Calculated properties

Task: estimate the HSE06 + SOC result for p-type conduction in Ca3In2As4 (Pnnm).
Answer: Seebeck coefficient at 300 K (doping 1e+18 per cm³) 328 μV/K, Seebeck coefficient at 300 K (doping 1e+19 per cm³) 154 μV/K and Seebeck coefficient at 300 K (doping 1e+20 per cm³) 59 μV/K

Task: estimate the r2SCAN+rVV10 shifted to the HSE06 gap result for C20H10Cl2N2 (C2/c).
Answer: refractive index at 589 nm (at 26° from a) 1.57, refractive index at 589 nm (at 21° from c) 2.29 and refractive index at 589 nm (along b) 2.75

Task: estimate the DFT-r2SCAN result for Sr4Rh7P6 (Im-3m).
Answer: magnetic moment 0.00 μB per atom

Q: What does DFT-r2SCAN give for Y5Co19 (R-3m)?
A: The energy above hull is 33 meV/atom, the cohesive energy is 4.68 eV/atom and the density is 7.60 g/cm³.

Q: What does DFT-PBEsol give for wolframite-type NiMoO4 (uniaxial [100] strain of +1.2%) (remark: not the ground state)?
A: The volume is 10.3 Å³ per atom.

Task: estimate the DFT-r2SCAN result for Y4AgO7 (C2/m).
Answer: field gradient Vzz (Ag) 18.6 ×10²¹ V/m² and field gradient's asymmetry (Ag) 0.12

Q: What does DFT-r2SCAN give for Ti8FeRh3 (P4/mmm)?
A: The unscreened plasma energy of free electrons is 3.42 eV, the least unscreened plasma energy over polarisations is 1.90 eV, the lowest plasmon is 10.08 eV, the sunlight absorbed by an opaque piece is 40 %, the daylight through a 10 nm film is 14 % and the width of hyperbolic range is 0.00 eV.

Task: estimate the DFT-r2SCAN result for NaBaP (P-62m).
Answer: refractive indices for light polarised (across c) 2.696 and refractive indices for light polarised (along c) 2.720

Task: estimate the PET-MAD-S 1.6 (machine-learned potential) result for CuCdAs (P63mc) (on the lattice of CuZnAs).
Answer: lowest optical phonon at the zone centre (negative if imaginary) -41.23 cm⁻¹

Q: What does r2SCAN+rVV10 give for TlCuUTe3 (Cmcm)?
A: The mean Bader charge (Tl) is 0.53 e, the mean Bader charge (Cu) is 0.14 e, the mean Bader charge (U) is 1.74 e and the mean Bader charge (Te) is -0.80 e.

Q: What does DFT-r2SCAN give for Sc4GeBiSe2 (P2/m)?
A: The shear modulus is 47.8 GPa, the Young's modulus is 119 GPa, the Poisson ratio is 0.24, the density is 5.76 g/cm³, the hydrostatic bulk modulus is 76.1 GPa and the universal anisotropy index is 0.37.

Q: What does DFT-r2SCAN give for ordered Cd0.2Zn0.8O (I-4m2)?
A: The energy above hull is 38 meV/atom, the cohesive energy is 3.64 eV/atom and the density is 5.99 g/cm³.